Crystal, Space group, System, Functional, Transverse sound velocity vt of the polycrystalline aggregate [km s⁻¹], Debye temperature from elastic constants [K]
tetragonal Sr2ZrO2Te2, I4/mmm, -, DFT (PBEsol), 2.708, 316.9
Ga4Al2P3As3, P-4m2, -, DFT (PBEsol), 3.307, 393.6
monoclinic YSc3Si6Ge6, Cm, -, PET-OMat-S (machine-learned potential), 3.309, 413.9
hexagonal CoPt5Cu6, P-62m, -, MACE-MPA-0 (machine-learned potential), 2.113, 295.9
tetragonal InB4P4Sb, I-4, -, DFT (PBEsol), 4.628, 619.0
Cs2Cd2BrCl5, Cm, -, DFT (PBEsol), 1.551, 168.4
orthorhombic HfMn2Cu2Zn, Imm2, -, DFT (PBEsol), 2.774, 392.6
hexagonal ScAlTe2, P-6m2, "superlattice, 2/2 stacking", DFT (PBEsol), 2.434, 273.5
monoclinic AgAuNi10, C2/m, -, EAM (force field), 2.348, 342.3
orthorhombic Ca3ZnCd3, Imm2, -, PET-MAD-S 1.6 (machine-learned potential), 1.941, 215.0